Simulation summary

According to r2SCAN, CoNiSnSb in P3m1 has a formation energy per atom of -0.1 eV/atom.